TlAgSe (#62), hole carriers / HSE06 + SOC / Seebeck coefficient at 600 K and a carrier concentration of 1e+18 cm⁻³: 651 μV K⁻¹ / Seebeck coefficient at 600 K and a carrier concentration of 1e+19 cm⁻³: 453 μV K⁻¹ / Seebeck coefficient at 600 K and a carrier concentration of 1e+20 cm⁻³: 259 μV K⁻¹ / Seebeck coefficient at 600 K and a carrier concentration of 1e+21 cm⁻³: 103 μV K⁻¹